1. monoclinic In<sub>2</sub>Se<sub>5</sub>Zn<sub>2</sub> in Pc: r2SCAN+rVV10 crystallographic density D<sub>x</sub> 5.48 g cm⁻³, ΔE vs. competing phases 10 meV/atom, cohesion energy 3.21 eV atom⁻¹
2. Al3C2N in R-3m: r²SCAN crystallographic density D<sub>x</sub> 3.14 g cm⁻³, ΔE vs. competing phases 353 meV/atom, cohesion energy 5.45 eV atom⁻¹, DOS(E<sub>F</sub>) 0.16 per eV per atom
3. tetragonal PbSn<sub>4</sub>Te<sub>5</sub> in I4/mmm: r2SCAN+rVV10 crystallographic density D<sub>x</sub> 6.75 g cm⁻³, ΔE vs. competing phases 4 meV/atom, cohesion energy 3.24 eV atom⁻¹
4. orthorhombic Ca<sub>6</sub>MgRh<sub>2</sub> in Immm: r2SCAN+rVV10 crystallographic density D<sub>x</sub> 2.99 g cm⁻³, ΔE vs. competing phases 27 meV/atom, cohesion energy 3.21 eV atom⁻¹, DOS(E<sub>F</sub>) 0.61 per eV per atom
5. orthorhombic AlPtY<sub>2</sub> in Amm2: r²SCAN crystallographic density D<sub>x</sub> 7.08 g cm⁻³, cohesion energy 5.27 eV atom⁻¹, DOS(E<sub>F</sub>) 1.05 per eV per atom
6. SrPo in Fm-3m: r²SCAN crystallographic density D<sub>x</sub> 6.11 g cm⁻³, ΔE vs. competing phases -370 meV/atom, cohesion energy 3.76 eV atom⁻¹; vs experiment: density = 6.3 g/cm³ (halite type)
7. LiLuS2 in R-3m: r²SCAN crystallographic density D<sub>x</sub> 5.26 g cm⁻³, ΔE vs. competing phases -73 meV/atom, cohesion energy 5.05 eV atom⁻¹
8. glassy Zr<sub>0.667</sub>Fe<sub>0.166</sub>Ni<sub>0.166</sub>: r²SCAN (remark: a learned potential made the glass) mass density ρ<sub>m</sub> 7.01 g cm⁻³
9. SiZrCaYO<sub>x</sub>N<sub>y</sub> glass (Si:Zr:Ca:Y = 53:23:18:6, O:N = 83:17): r2SCAN+rVV10 (remark: a learned potential made the glass) dens. 3.549 g cm⁻³, modulus of elasticity in tension 99.864 GPa, ⟨CN_cation⟩ 5.009, average bond length 2.007 angstrom, formation energy per atom -2.909 eV atom⁻¹
10. rhombohedral Mn<sub>3</sub>SSe<sub>2</sub> in R-3m: r2SCAN+rVV10 crystallographic density D<sub>x</sub> 5.28 g cm⁻³, ΔE vs. competing phases 10 meV/atom, cohesion energy 4.12 eV atom⁻¹
11. cubic AlMgRh<sub>2</sub> in Fm-3m: r²SCAN crystallographic density D<sub>x</sub> 7.751 g cm⁻³, average nearest-neighbor distance 2.615 angstrom, cell length a 6.040 angstrom, mean bond length between the Al site and its 8 nearest neighbours 2.615 angstrom
12. hexagonal CuGeZr in P-62m: r²SCAN crystallographic density D<sub>x</sub> 7.756 g cm⁻³, average nearest-neighbor distance 2.597 angstrom, cell length a 6.555 angstrom, unit-cell parameter c 3.924 angstrom, mean bond length between the Cu site and its 12 nearest neighbours 2.825 angstrom
13. Ge<sub>0.21</sub>Se<sub>0.42</sub>S<sub>0.37</sub> glass: r2SCAN+rVV10 (remark: a learned potential made the glass) dens. 3.378 g cm⁻³, modulus of elasticity in tension 11.988 GPa, average coordination number Z 2.420, average bond length 2.286 angstrom, formation energy per atom -0.127 eV atom⁻¹
14. orthorhombic BeMgS<sub>3</sub>Zn in Pca2<sub>1</sub>: r2SCAN+rVV10 crystallographic density D<sub>x</sub> 2.93 g cm⁻³, ΔE vs. competing phases 41 meV/atom, cohesion energy 4.03 eV atom⁻¹
15. Ga<sub>0.52</sub>Ge<sub>0.28</sub>W<sub>0.2</sub>O<sub>1.94</sub> glass: r2SCAN+rVV10 (remark: a learned potential made the glass; the cells have voids) mass density ρ<sub>m</sub> 4.88 g cm⁻³
16. glassy Fe<sub>0.6</sub>Ti<sub>0.19</sub>Si<sub>0.07</sub>B<sub>0.14</sub>: r²SCAN (remark: a learned potential made the glass) mass density ρ<sub>m</sub> 6.51 g cm⁻³
17. trigonal As<sub>2</sub>Bi<sub>4</sub>Se<sub>3</sub> in P-3m1: HSE06+D3 crystallographic density D<sub>x</sub> 8.36 g cm⁻³, ΔE vs. competing phases 48 meV/atom
18. Si<sub>0.42</sub>B<sub>0.21</sub>Al<sub>0.2</sub>P<sub>0.17</sub>O<sub>1.88</sub> glass: r2SCAN+rVV10 (remark: a learned potential made the glass) dens. 2.236 g cm⁻³, modulus of elasticity in tension 55.026 GPa, ⟨CN_cation⟩ 3.860, average bond length 1.595 angstrom, formation energy per atom -2.796 eV atom⁻¹
19. orthorhombic HfSi<sub>4</sub>Ta<sub>6</sub>Ti in Amm2: r²SCAN crystallographic density D<sub>x</sub> 12.18 g cm⁻³, average nearest-neighbor distance 2.594 angstrom, cell length a 5.056 angstrom, b-axis length 8.808 angstrom, unit-cell parameter c 8.721 angstrom, avg. distance from Hf to its 15 NNs 3.040 angstrom
20. Ac3Fe2Ge6 in P-4m2: r²SCAN crystallographic density D<sub>x</sub> 8.10 g cm⁻³, ΔE vs. competing phases 50 meV/atom, cohesion energy 4.46 eV atom⁻¹, DOS(E<sub>F</sub>) 0.42 per eV per atom
21. LuTaO4 in P21/c: r²SCAN (remark: elastically unstable) crystallographic density D<sub>x</sub> 9.60 g cm⁻³; vs experiment: LuTaO4 (phase not stated): density = 9.75 g/cm³
22. trigonal Ba<sub>2</sub>CaO<sub>3</sub> in P-3m1: r²SCAN crystallographic density D<sub>x</sub> 5.39 g cm⁻³, ΔE vs. competing phases 89 meV/atom, cohesion energy 5.27 eV atom⁻¹
23. triclinic MnMo<sub>2</sub>Y in P-1: r²SCAN crystallographic density D<sub>x</sub> 7.18 g cm⁻³, ΔE vs. competing phases 129 meV/atom, cohesion energy 4.56 eV atom⁻¹, DOS(E<sub>F</sub>) 0.81 per eV per atom
24. β1-Mg<sub>3</sub>Nd: r2SCAN+rVV10 crystallographic density D<sub>x</sub> 3.59 g cm⁻³, ΔE vs. competing phases -37 meV/atom, DOS(E<sub>F</sub>) 0.44 per eV per atom
25. SiZrAlO<sub>x</sub>N<sub>y</sub> glass (Si:Zr:Al = 75:18:7, O:N = 50:50): r2SCAN+rVV10 (remark: a learned potential made the glass) dens. 3.411 g cm⁻³, modulus of elasticity in tension 159.839 GPa, ⟨CN_cation⟩ 4.359, average bond length 1.823 angstrom, formation energy per atom -2.074 eV atom⁻¹
26. rhombohedral NbTa<sub>5</sub> in R-3m: r²SCAN crystallographic density D<sub>x</sub> 14.88 g cm⁻³, average nearest-neighbor distance 2.829 angstrom, cell length a 5.448 angstrom, unit-cell parameter c 12.99 angstrom, avg. distance from Nb to its 6 NNs 2.676 angstrom, avg. distance from Ta to its 6 NNs 2.886 angstrom
27. tetragonal Cd<sub>4</sub>Mg<sub>5</sub>P<sub>20</sub>PdSi<sub>10</sub> in I-4: r²SCAN crystallographic density D<sub>x</sub> 3.15 g cm⁻³, ΔE vs. competing phases 94 meV/atom, cohesion energy 3.61 eV atom⁻¹
28. rhombohedral BaO<sub>8</sub>Pb<sub>2</sub>Ta<sub>2</sub> in R3m: HSE06 crystallographic density D<sub>x</sub> 7.679 g cm⁻³, average nearest-neighbor distance 1.971 angstrom, cell length a 6.079 angstrom, unit-cell parameter c 21.11 angstrom, mean bond length between the Ta site and its 4 nearest neighbours 1.853 angstrom
29. rhombohedral HfTe in R-3m: rev-vdW-DF2 crystallographic density D<sub>x</sub> 9.76 g cm⁻³, ΔE vs. competing phases 346 meV/atom, DOS(E<sub>F</sub>) 1.02 per eV per atom
30. monoclinic Hf<sub>3</sub>NTi in C2/m: r²SCAN crystallographic density D<sub>x</sub> 11.26 g cm⁻³, ΔE vs. competing phases 90 meV/atom, cohesion energy 6.49 eV atom⁻¹, DOS(E<sub>F</sub>) 0.96 per eV per atom
31. rhombohedral AlBiO<sub>3</sub> in R-3c: PBEsol crystallographic density D<sub>x</sub> 8.796 g cm⁻³, average nearest-neighbor distance 2.003 angstrom, cell length a 5.361 angstrom, unit-cell parameter c 12.93 angstrom, mean bond length between the Bi site and its 12 nearest neighbours 2.675 angstrom; vs experiment: AlBiO3 (perovskite, R3c): density = 8.201 g/cm³ (from unit-cell volume)
32. orthorhombic Hf<sub>3</sub>Ir<sub>2</sub>Y in Pmc2<sub>1</sub>: r²SCAN crystallographic density D<sub>x</sub> 13.36 g cm⁻³, ΔE vs. competing phases 22 meV/atom, cohesion energy 7.05 eV atom⁻¹, DOS(E<sub>F</sub>) 0.80 per eV per atom